{"compound": "ZnIn2SnO6", "space_group": "#73", "method": "r2SCAN", "unit cell volume [Å³]": 991.2, "number of atoms in the cell": 80}
{"compound": "U5CN3", "space_group": "#156", "method": "r2SCAN", "unit cell volume [Å³]": 137.0, "number of atoms in the cell": 9}
{"compound": "SnSiO4", "space_group": "C2", "method": "MACE-MPA-0+D3(BJ) (machine-learned potential)", "unit cell volume [Å³]": 425.9, "number of formula units Z": 4, "volume per atom [Å³]": 17.75}
{"compound": "ZnGaAsS", "space_group": "#160", "method": "r2SCAN", "unit cell volume (hexagonal axes) [Å³]": 255.4, "number of atoms in the cell": 12}
{"compound": "HfZr5C6", "space_group": "#12", "method": "r2SCAN", "unit cell volume [Å³]": 311.4, "number of atoms in the cell": 24}
{"compound": "CaZnAl", "space_group": "Imm2", "method": "r2SCAN+D4", "unit cell volume [Å³]": 256.3, "number of formula units Z": 4}
{"compound": "Y2TiCoSi2", "space_group": "#115", "method": "PBEsol", "unit cell volume [Å³]": 109.7, "number of formula units Z": 1, "volume per atom [Å³]": 18.28}
{"compound": "SrPF", "space_group": "#63", "method": "PET-MAD-S 1.6 (machine-learned potential)", "unit cell volume [Å³]": 230.8, "number of atoms in the cell": 12, "volume per atom [Å³]": 19.23}
{"compound": "Li2Ag5", "space_group": "C2/m", "method": "PBEsol", "unit cell volume (14 atoms) [Å³]": 224.3}
{"compound": "Cd4Hg4S7Se", "space_group": "P3m1", "method": "optB88-vdW", "unit cell volume [Å³]": 431.7, "number of formula units Z": 1}
{"compound": "Fe4Co3", "space_group": "I4/mmm", "method": "MACE-MPA-0 (machine-learned potential)", "unit cell volume [Å³]": 163.7, "number of atoms in the cell": 14}
{"compound": "SiH3Br", "space_group": "Cmc21", "method": "r2SCAN+rVV10", "unit cell volume (Z = 4) [Å³]": 339.8}
{"compound": "LaWB4", "space_group": "Pbam", "method": "r2SCAN+rVV10", "unit cell volume [Å³]": 276.5, "number of formula units Z": 4, "volume per atom [Å³]": 11.52}
{"compound": "WO2", "space_group": "#225", "method": "mBEEF", "unit cell volume (Z = 4) [Å³]": 117.4}
{"compound": "half-Heusler TiCoAs", "method": "r2SCAN+rVV10", "unit cell volume (12 atoms) [Å³]": 171.1}
{"compound": "Pb4S2SeTe", "space_group": "#12", "method": "PBEsol", "unit cell volume [Å³]": 450.4, "number of atoms in the cell": 16}
{"compound": "BaMg2LaNi", "space_group": "#123", "method": "PBEsol", "unit cell volume (Z = 1) [Å³]": 140.7}
{"compound": "TaCo", "space_group": "#221", "method": "EAM (force field)", "remark": "not the ground state", "unit cell volume (2 atoms) [Å³]": 28.29, "volume per atom [Å³]": 14.14}
{"compound": "Ti4Al2CP", "space_group": "#164", "method": "MACE-MPA-0 (machine-learned potential)", "unit cell volume (Z = 1) [Å³]": 120.0}
{"compound": "rock-salt NaCl", "space_group": "#225", "method": "BLYP", "unit cell volume [Å³]": 191.2, "number of formula units Z": 4}
{"compound": "Pt2Al3", "space_group": "P-3m1", "method": "LDA", "unit cell volume [Å³]": 78.13, "number of atoms in the cell": 5}
{"compound": "SrSc2HfO6", "space_group": "R32", "method": "SevenNet-0 (machine-learned potential)", "unit cell volume (hexagonal axes, Z = 3) [Å³]": 387.9}
{"compound": "fluorite-type MgF2", "space_group": "#225", "method": "r2SCAN", "unit cell volume (Z = 4) [Å³]": 118.4, "volume per atom [Å³]": 9.869}
{"compound": "IrBiO4", "space_group": "#14", "method": "r2SCAN+D3(BJ)", "unit cell volume (Z = 4) [Å³]": 298.7, "volume per atom [Å³]": 12.44}
{"compound": "YInSi2O7", "space_group": "#5", "method": "r2SCAN", "unit cell volume [Å³]": 274.6, "number of formula units Z": 2}
{"compound": "fcc Au", "method": "LDA", "unit cell volume (4 atoms) [Å³]": 67.25, "volume per atom [Å³]": 16.81}
{"compound": "Zr2Ni4GaSb", "space_group": "C2/m", "method": "HSE06", "unit cell volume (Z = 2) [Å³]": 240.6}
{"compound": "Ti2Rh", "space_group": "#139", "method": "PET-OMat-S (machine-learned potential)", "unit cell volume (Z = 2) [Å³]": 92.67}
{"compound": "LiBa2BrO6", "space_group": "#225", "method": "r2SCAN", "unit cell volume (40 atoms) [Å³]": 524.8}
{"compound": "In2BNSb2", "space_group": "#8", "method": "SCAN+rVV10", "unit cell volume (12 atoms) [Å³]": 260.5}
{"compound": "Y2MgSe4", "space_group": "#62", "method": "r2SCAN+rVV10", "unit cell volume [Å³]": 777.6, "number of formula units Z": 4, "volume per atom [Å³]": 27.77}
{"compound": "MgSc3Ag2", "space_group": "#123", "method": "PBEsol", "unit cell volume (6 atoms) [Å³]": 122.6}